DFT results

NaPF6 in Fm-3m, +4.5% biaxial strain in the (001) plane by PBEsol → lowest optical-branch frequency at the BZ center (negative for an imaginary mode) 25.00 cm⁻¹
rock-salt titanium nitride in Fm-3m, #225, ε = -3.6% along [110], all other strain components zero by r2SCAN → lowest optical-branch frequency at the BZ center (negative for an imaginary mode) 523.7 cm⁻¹